Simulation summary

S₄SeZn₅ (I-4m2); r²SCAN; distance to the convex hull 6 meV/atom; atomisation energy per atom 3.12 eV atom⁻¹; theoretical density 4.40 g/cm^3
AsBrLi₆O₅ (F-43m); HSE06; computed E_gap 5.64 eV